First-principles data

Formula & Space group & Theory & Result \\
\hline
KAl(CO3)(OH)2 & Cmcm & r2SCAN & rms displacement u_rms of O along [100] at T = 298 K 0.159 angstrom; rms displacement u_rms of O along [010] at T = 298 K 0.099 angstrom; rms displacement of O along c at 298 K 0.101 angstrom \\
GdTa7O19 & P-6c2 & r2SCAN & rms displacement of Gd along c at 298 K 0.084 angstrom; u_rms of Gd perpendicular to c at 298 K 0.072 angstrom; rms displacement of Ta along c at 298 K 0.056 angstrom; u_rms of Ta perpendicular to c at 298 K 0.067 angstrom; rms displacement of O along c at 298 K 0.082 angstrom; u_rms of O perpendicular to c at 298 K 0.084 angstrom \\
Sr3Ga3Ge2SbO14 & P321 & r2SCAN & rms displacement of Sb along c at 298 K 0.058 angstrom; u_rms of Sb perpendicular to c at 298 K 0.071 angstrom; rms displacement of O along c at 298 K 0.090 angstrom; u_rms of O perpendicular to c at 298 K 0.103 angstrom \\
barium metatantalate & C2/m & r2SCAN & rms displacement u_rms of Ba along [100] at T = 298 K 0.162 angstrom; rms displacement u_rms of Ba along [010] at T = 298 K 0.084 angstrom; rms displacement of Ba along c at 298 K 0.102 angstrom; rms displacement u_rms of Ta along [100] at T = 298 K 0.072 angstrom; rms displacement u_rms of Ta along [010] at T = 298 K 0.061 angstrom; rms displacement of Ta along c at 298 K 0.076 angstrom \\
Cs2Ag2TiS4 & P4_2/mcm & r2SCAN+rVV10 & rms displacement of Cs along c at 298 K 0.143 angstrom; u_rms of Cs perpendicular to c at 298 K 0.140 angstrom; rms displacement of Ag along c at 298 K 0.157 angstrom; u_rms of Ag perpendicular to c at 298 K 0.149 angstrom; rms displacement of Ti along c at 298 K 0.104 angstrom; u_rms of Ti perpendicular to c at 298 K 0.094 angstrom \\
ScAl7N8 & Cm & r2SCAN & rms displacement u_rms of Sc along [100] at T = 298 K 0.064 angstrom; rms displacement u_rms of Sc along [010] at T = 298 K 0.057 angstrom; rms displacement of Sc along c at 298 K 0.060 angstrom; rms displacement u_rms of Al along [100] at T = 298 K 0.059 angstrom; rms displacement u_rms of Al along [010] at T = 298 K 0.057 angstrom; rms displacement of Al along c at 298 K 0.058 angstrom \\
ordered Hg0.5Cd0.5Se & P3m1 & r2SCAN+rVV10 & rms displacement of Hg along c at 298 K 0.206 angstrom; u_rms of Hg perpendicular to c at 298 K 0.220 angstrom; rms displacement of Cd along c at 298 K 0.159 angstrom; u_rms of Cd perpendicular to c at 298 K 0.160 angstrom; rms displacement of Se along c at 298 K 0.144 angstrom; u_rms of Se perpendicular to c at 298 K 0.153 angstrom \\
beryllium chromite & Pnma & r2SCAN+U & rms displacement u_rms of Be along [100] at T = 298 K 0.071 angstrom; rms displacement u_rms of Be along [010] at T = 298 K 0.071 angstrom; rms displacement of Be along c at 298 K 0.059 angstrom; rms displacement u_rms of Cr along [100] at T = 298 K 0.050 angstrom; rms displacement u_rms of Cr along [010] at T = 298 K 0.051 angstrom; rms displacement of Cr along c at 298 K 0.051 angstrom \\
LiLuW2O8 & P2/c & r2SCAN & rms displacement u_rms of W along [100] at T = 298 K 0.067 angstrom; rms displacement u_rms of W along [010] at T = 298 K 0.076 angstrom; rms displacement of W along c at 298 K 0.074 angstrom; rms displacement u_rms of O along [100] at T = 298 K 0.091 angstrom; rms displacement u_rms of O along [010] at T = 298 K 0.098 angstrom; rms displacement of O along c at 298 K 0.093 angstrom \\
ZnN4H8Cl2 & C2/m & r2SCAN+rVV10 & rms displacement u_rms of H along [100] at T = 298 K 0.204 angstrom; rms displacement u_rms of H along [010] at T = 298 K 0.200 angstrom; rms displacement of H along c at 298 K 0.175 angstrom; rms displacement u_rms of Cl along [100] at T = 298 K 0.118 angstrom; rms displacement u_rms of Cl along [010] at T = 298 K 0.139 angstrom; rms displacement of Cl along c at 298 K 0.131 angstrom \\
tantalum trisulphide & P2_1/m & r2SCAN+rVV10 & rms displacement u_rms of Ta along [100] at T = 298 K 0.076 angstrom; rms displacement u_rms of Ta along [010] at T = 298 K 0.063 angstrom; rms displacement of Ta along c at 298 K 0.072 angstrom; rms displacement u_rms of S along [100] at T = 298 K 0.086 angstrom; rms displacement u_rms of S along [010] at T = 298 K 0.075 angstrom; rms displacement of S along c at 298 K 0.089 angstrom \\
Ca3AlAs3 & Pnma & r2SCAN & rms displacement u_rms of As along [100] at T = 298 K 0.092 angstrom; rms displacement u_rms of As along [010] at T = 298 K 0.086 angstrom; rms displacement of As along c at 298 K 0.095 angstrom \\
Ag2HgSI2 & Cmc21 & r2SCAN+rVV10 & rms displacement u_rms of S along [100] at T = 298 K 0.197 angstrom; rms displacement u_rms of S along [010] at T = 298 K 0.169 angstrom; rms displacement of S along c at 298 K 0.163 angstrom; rms displacement u_rms of I along [100] at T = 298 K 0.176 angstrom; rms displacement u_rms of I along [010] at T = 298 K 0.198 angstrom; rms displacement of I along c at 298 K 0.198 angstrom \\
Ca2CuAlO5 & Ima2 & r2SCAN & rms displacement u_rms of Al along [100] at T = 298 K 0.063 angstrom; rms displacement u_rms of Al along [010] at T = 298 K 0.066 angstrom; rms displacement of Al along c at 298 K 0.066 angstrom; rms displacement u_rms of O along [100] at T = 298 K 0.084 angstrom; rms displacement u_rms of O along [010] at T = 298 K 0.079 angstrom; rms displacement of O along c at 298 K 0.088 angstrom \\
K4PtAs2 & R-3m & r2SCAN+rVV10 & rms displacement of K along c at 298 K 0.193 angstrom; u_rms of K perpendicular to c at 298 K 0.166 angstrom; rms displacement of Pt along c at 298 K 0.147 angstrom; u_rms of Pt perpendicular to c at 298 K 0.136 angstrom; rms displacement of As along c at 298 K 0.145 angstrom; u_rms of As perpendicular to c at 298 K 0.164 angstrom \\
ordered ZrSe0.5S1.5 & C2/m & r2SCAN+rVV10 & rms displacement u_rms of Zr along [100] at T = 298 K 0.122 angstrom; rms displacement u_rms of Zr along [010] at T = 298 K 0.082 angstrom; rms displacement of Zr along c at 298 K 0.088 angstrom; rms displacement u_rms of Se along [100] at T = 298 K 0.101 angstrom; rms displacement u_rms of Se along [010] at T = 298 K 0.090 angstrom; rms displacement of Se along c at 298 K 0.097 angstrom \\
lithium dysprosium tetraphosphate & C2/c & r2SCAN & rms displacement u_rms of P along [100] at T = 298 K 0.074 angstrom; rms displacement u_rms of P along [010] at T = 298 K 0.075 angstrom; rms displacement of P along c at 298 K 0.078 angstrom; rms displacement u_rms of O along [100] at T = 298 K 0.100 angstrom; rms displacement u_rms of O along [010] at T = 298 K 0.097 angstrom; rms displacement of O along c at 298 K 0.099 angstrom \\
CsRb3Mg2Pb2 & Pm & r2SCAN & rms displacement u_rms of Mg along [100] at T = 298 K 0.202 angstrom; rms displacement u_rms of Mg along [010] at T = 298 K 0.171 angstrom; rms displacement of Mg along c at 298 K 0.203 angstrom; rms displacement u_rms of Pb along [100] at T = 298 K 0.213 angstrom; rms displacement u_rms of Pb along [010] at T = 298 K 0.173 angstrom; rms displacement of Pb along c at 298 K 0.206 angstrom \\
Ba3Sr2CaO6 & C2/m & r2SCAN & rms displacement u_rms of Ba along [100] at T = 298 K 0.089 angstrom; rms displacement u_rms of Ba along [010] at T = 298 K 0.089 angstrom; rms displacement of Ba along c at 298 K 0.094 angstrom; rms displacement u_rms of Sr along [100] at T = 298 K 0.087 angstrom; rms displacement u_rms of Sr along [010] at T = 298 K 0.086 angstrom; rms displacement of Sr along c at 298 K 0.081 angstrom \\
α-SrCr2O4 & - & r2SCAN+U & rms displacement u_rms of Sr along [100] at T = 298 K 0.087 angstrom; rms displacement u_rms of Sr along [010] at T = 298 K 0.063 angstrom; rms displacement of Sr along c at 298 K 0.081 angstrom; rms displacement u_rms of Cr along [100] at T = 298 K 0.057 angstrom; rms displacement u_rms of Cr along [010] at T = 298 K 0.062 angstrom; rms displacement of Cr along c at 298 K 0.054 angstrom \\
Ag2HgGeTe4 & I-4 & r2SCAN+rVV10 & rms displacement of Ag along c at 298 K 0.189 angstrom; u_rms of Ag perpendicular to c at 298 K 0.202 angstrom; rms displacement of Hg along c at 298 K 0.189 angstrom; u_rms of Hg perpendicular to c at 298 K 0.209 angstrom; rms displacement of Ge along c at 298 K 0.119 angstrom; u_rms of Ge perpendicular to c at 298 K 0.125 angstrom \\
LiCaCrF6 & P-31c & r2SCAN+U & rms displacement of Li along c at 298 K 0.140 angstrom; u_rms of Li perpendicular to c at 298 K 0.112 angstrom; rms displacement of Ca along c at 298 K 0.081 angstrom; u_rms of Ca perpendicular to c at 298 K 0.093 angstrom; rms displacement of Cr along c at 298 K 0.085 angstrom; u_rms of Cr perpendicular to c at 298 K 0.078 angstrom \\
CuAuF5 & C2/c & r2SCAN+rVV10 & rms displacement u_rms of F along [100] at T = 298 K 0.162 angstrom; rms displacement u_rms of F along [010] at T = 298 K 0.140 angstrom; rms displacement of F along c at 298 K 0.137 angstrom \\
LaRu2Al2B & P4/mmm & r2SCAN & rms displacement of B along c at 298 K 0.090 angstrom; u_rms of B perpendicular to c at 298 K 0.065 angstrom \\